DFT results

- C6H14F4HfN2O2 (C2/c, #15): r2SCAN+rVV10 avg. Bader charge (N) -1.32 e, avg. Bader charge (H) 0.09 e, avg. Bader charge (Hf) 2.86 e, avg. Bader charge (C) 0.70 e, avg. Bader charge (O) -1.29 e, avg. Bader charge (F) -0.77 e
- FeNi5As (P4/mmm, #123): DFT (r2SCAN) avg. Bader charge (Fe) 0.57 e, avg. Bader charge (Ni) -0.06 e, avg. Bader charge (As) -0.26 e
- wurtzite BP, +1% biaxial strain in the (10-10) plane: r2SCAN+D3(BJ) calculated electronic band gap 1.15 eV [observed: unstrained BP (phase not stated): band gap 2.1 eV (indirect, approximate)]
- ordered In0.2Al0.8Sb0.2As0.8 (R3m, #160): PET-OMAD-S (machine-learned potential) bulk modulus B0 60 GPa